Simulation summary

Q: What does PET-OMat-S (machine-learned potential) give for bcc Mo (+1.6% biaxial strain in the (001) plane)?
A: The E_strain is 11.68 meV atom⁻¹ and the average in-plane stress (σ_xx + σ_yy)/2 (tensile > 0) is 7.227 GPa.